Computed values

orthorhombic SrAu2In5 (No. 71) by DFT-r2SCAN -> unit cell volume (16 atoms) 396.3 Å³, volume per atom 24.77 Å³
MgMnGe (F-43m) by DFT-r2SCAN -> unit-cell volume (12 atoms) 237.2 Å³
cubic Li2IrSb (No. 216) by HSEsol -> unit cell volume (16 atoms) 232.4 Å³
tetragonal V2NiPd5 (No. 139) by vdW-DF2 -> unit-cell volume 249.0 Å³, number of formula units Z 2
orthorhombic Hg4TaCl6 (No. 63) by r2SCAN+rVV10 -> cell volume V (Z = 4) 1158 Å³, volume per atom 26.31 Å³
rhombohedral CuCrF6 (No. 148) by r2SCAN+U -> volume of the unit cell (hexagonal axes, Z = 3) 265.4 Å³
trigonal Zr2Se3Te (No. 156) by vdW-DF-cx -> conventional cell volume (6 atoms) 153.8 Å³
c-ZrO2 by DFT-PBE -> cell volume (12 atoms) 134.0 Å³
Pt4Cu (I4/mmm) by EAM (force field) -> cell volume V 141.7 Å³, number of atoms in the cell 10
cubic CuSn4S8 (No. 216) by DFT-r2SCAN -> unit-cell volume 1156 Å³, number of atoms in the cell 52, volume per atom 22.24 Å³
monoclinic TiW2N3 (No. 8) by DFT-PBEsol -> volume of the unit cell 117.2 Å³, number of formula units Z 2, volume per atom 9.766 Å³
monoclinic GeSi3O8 (No. 5) by rigid-ion Morse (force field) -> unit-cell volume (24 atoms) 347.5 Å³
orthorhombic Y6Cu5 (No. 71) by DFT-r2SCAN -> cell volume V 491.7 Å³, number of atoms in the cell 22
zincblende BePo by DFT-r2SCAN -> volume of the unit cell (8 atoms) 202.3 Å³
tetragonal Ge5C (No. 119) by DFT-r2SCAN -> volume of the conventional unit cell 226.2 Å³, number of formula units Z 2, volume per atom 18.85 Å³
Rb2Sn2(NH3) (P21/c) by r2SCAN+rVV10 -> unit-cell volume (64 atoms) 1545 Å³
trigonal GaAlAsSb (No. 156) by revPBE -> volume of the conventional unit cell (4 atoms) 110.3 Å³
hexagonal YTlSeTe (No. 187) by B3LYP -> unit cell volume 271.2 Å³, number of formula units Z 2, volume per atom 33.91 Å³
Hg2Zn3SeTe4 (Imm2) by DFT-PBE -> cell volume V 628.3 Å³, number of atoms in the cell 20
orthorhombic Pd5Sn3 (No. 55) by DFT-PBE -> cell volume V 282.6 Å³, number of atoms in the cell 16
phase II CsNO3 by BEEF-vdW -> unit cell volume 891.4 Å³, number of formula units Z 9, volume per atom 19.81 Å³
cubic CaAuSb (No. 216) by PET-OMAD-S (machine-learned potential) -> cell volume 301.2 Å³, number of formula units Z 4, volume per atom 25.10 Å³
Ru2NiGa3 (P4/mmm) by DFT-PBEsol -> volume of the unit cell (6 atoms) 77.48 Å³
Y3Al (Pm-3m) by PET-OMat-S (machine-learned potential) -> unit-cell volume 109.3 Å³, number of atoms in the cell 4